1. AcNaTeF₂ in R3̄m, no. 166: HSE06 cell volume (hexagonal axes) 673.2 Å³, number of atoms in the cell 30
2. NiPtSi in P3m1, no. 156: N12 unit-cell volume 78.01 Å³, number of atoms in the cell 6
3. Cd₅MgS₆ in Cm, no. 8: PBEsol conventional cell volume (Z = 2) 583.7 Å³
4. PbZnO2 in R-3m: rev-vdW-DF2 cell volume (hexagonal axes) 386.7 Å³, number of formula units Z 6